Calculated properties

| crystal | space group | method | remark | result |
|---|---|---|---|---|
| tetragonal CaFeO2 | P4/mmm, #123 | optB88-vdW+U | - | cell volume (4 atoms) 50.17 Å³; volume per atom 12.54 Å³ |
| orthorhombic YNiSi3 | Cmmm, #65 | HSE06 | - | volume of the unit cell (20 atoms) 322.2 Å³ |
| hexagonal Zr3NbAl2C2 | P-6m2, #187 | PBEsol | - | conventional cell volume (16 atoms) 259.8 Å³ |
| monoclinic Cu12Al3Ag | C2/m, #12 | PET-OMAD-S (machine-learned potential) | doubtful | volume of the conventional unit cell (Z = 2) 389.1 Å³; volume per atom 12.16 Å³ |
| Ag2ZnSnS4 | I-42m | r2SCAN | - | unit-cell volume (16 atoms) 366.6 Å³ |
| orthorhombic Cu2ZnPbS2Se2 | Fmm2, #42 | BEEF-vdW | - | cell volume 755.2 Å³; number of formula units Z 4 |
| orthorhombic Sc5WRu6 | Cmmm, #65 | r2SCAN | - | unit cell volume 383.5 Å³; number of atoms in the cell 24 |
| rhombohedral LiAg2PCl6 | R3, #146 | PET-MAD-S 1.6 (machine-learned potential) | - | conventional cell volume (hexagonal axes) 987.9 Å³; number of formula units Z 3 |
| Ta4ReSe10 | Cm | BEEF-vdW | - | volume of the unit cell 702.8 Å³; number of atoms in the cell 30; volume per atom 23.43 Å³ |
| tetragonal LiIn4AlSe8 | P-42m, #111 | r2SCAN+rVV10 | - | unit cell volume 383.0 Å³; number of atoms in the cell 14 |
| cubic Cs2PtCl6 | Fm-3m, #225 | r2SCAN | - | cell volume (36 atoms) 1101 Å³; volume per atom 30.59 Å³ |
| monoclinic CsRbBi2F8 | P2/m, #10 | r2SCAN | - | conventional cell volume (12 atoms) 228.9 Å³; volume per atom 19.07 Å³ |
| monoclinic Ba4Cd2Bi3As | Cm, #8 | r2SCAN | - | unit-cell volume 769.2 Å³; number of formula units Z 2; volume per atom 38.46 Å³ |
| rhombohedral LaPt4Al3 | R-3m, #166 | r2SCAN | - | unit-cell volume (hexagonal axes, Z = 3) 424.8 Å³ |
| hexagonal Fe2(SeO3)3 | P63/m, #176 | HSE06 | - | volume of the unit cell 413.3 Å³; number of formula units Z 2 |
| orthorhombic Ge2Sn | Imm2, #44 | TM | - | unit-cell volume (12 atoms) 314.5 Å³; volume per atom 26.21 Å³ |
| V2Ni5Pd5 | Pmmm | PBEsol | - | conventional cell volume (12 atoms) 149.9 Å³ |
| hexagonal Ag3Al | P-6m2, #187 | LDA | - | unit cell volume 63.07 Å³; number of atoms in the cell 4 |
| triclinic Li16Tl15Zn16PdS32 | P1, #1 | r2SCANh | - | conventional cell volume (80 atoms) 1667 Å³ |
| W2SSe3 | P3m1 | GFN1-xTB (tight binding) | - | volume of the unit cell (6 atoms) 109.9 Å³ |
| tetragonal EuHCl | P4/nmm, #129 | r2SCAN | - | conventional cell volume 111.5 Å³; number of formula units Z 2 |
| orthorhombic GeSiC | Ima2, #46 | SOGGA | - | unit cell volume (12 atoms) 158.9 Å³; volume per atom 13.24 Å³ |
| AuGa2 | P4/mmm | PET-OMat-S (machine-learned potential) | - | volume of the conventional unit cell 57.53 Å³; number of formula units Z 1 |
| 2H-WS2 | P63/mmc, #194 | LDA | - | cell volume 102.5 Å³; number of formula units Z 2; volume per atom 17.09 Å³ |